First-principles data

Within r2SCAN meta-GGA, CoGe7 (R-3m) is found to have an atomic volume of 20 Å³/atom.